Simulation summary

monoclinic Sr₃Ga₂P₄ [C2/c], C dopant on a P site, site 8f at 0.16 0.08 0.58
functional: r2SCAN with HSE06 band edges
transition level above valence band (0/-1): 0.28 eV
transition level below conduction band (0/-1): 1.49 eV

alpha-beryllia, defect pair of a B dopant on a Be site and interstitial H
functional: PBE0
transition level above valence band (+2/0): 4.90 eV
transition level above valence band (0/-2): 7.98 eV